Calculated properties

| Crystal | Space group | Functional | Remark | Result |
|---|---|---|---|---|
| CdZn3S4 | Amm2, No. 38 | GGA-PBEsol | - | volume of the conventional unit cell 346.6 Å³; number of atoms in the cell 16 |
| LiSnN | R-3m, No. 166 | r2SCAN+rVV10 | - | volume of the conventional unit cell (hexagonal axes) 268.7 Å³; number of formula units Z 6 |
| LiPt | P-6m2, No. 187 | GGA-PBE | - | volume of the conventional unit cell 28.12 Å³; number of formula units Z 1 |
| Ag2GeS3 | Cmc21 | r2SCAN+rVV10 | - | volume of the conventional unit cell 526.3 Å³; number of formula units Z 4 |
| In5Cu | P-3m1 | r2SCAN+SOC | - | volume of the conventional unit cell (6 atoms) 141.5 Å³ |
| AgCrTeO6 | P312, No. 149 | GGA-PBE | - | volume of the conventional unit cell 115.0 Å³; number of atoms in the cell 9 |
| Cs4SrH6 | R-3c, No. 167 | r2SCAN+rVV10 | - | volume of the conventional unit cell (hexagonal axes, Z = 6) 1800 Å³ |
| PbFCl-type neodymium oxychloride | - | GGA-PBEsol | - | volume of the conventional unit cell 104.9 Å³; number of formula units Z 2; volume per atom 17.49 Å³ |
| NbBrCl | P3m1, No. 156 | DFT-LDA | doubtful: the cells may be in different spin or electronic states, so their differences needn't come from the stated change | volume of the conventional unit cell (Z = 1) 59.03 Å³ |
| Ca2Cu2NAs | P-6m2, No. 187 | PET-OMAD-S (machine-learned potential) | - | volume of the conventional unit cell (6 atoms) 98.27 Å³ |
| Ba3PbO4 | P4mm, No. 99 | rev-vdW-DF2 | - | volume of the conventional unit cell (8 atoms) 157.7 Å³ |
| BaSbN | Pnma, No. 62 | r2SCAN+rVV10 | - | volume of the conventional unit cell (12 atoms) 306.1 Å³ |
| Ag2CaGe | Fm-3m, No. 225 | vdW-DF-C09 | - | volume of the conventional unit cell (16 atoms) 310.3 Å³ |
| Zr2Co6B | Fm-3m, No. 225 | N12 | - | volume of the conventional unit cell 420.2 Å³; number of formula units Z 4 |
| NbCuAl | P63/mmc, No. 194 | DFT-LDA | - | volume of the conventional unit cell 86.59 Å³; number of formula units Z 2; volume per atom 14.43 Å³ |
| PbSiC2 | P3m1 | GGA-PBE | - | volume of the conventional unit cell 173.2 Å³; number of atoms in the cell 12 |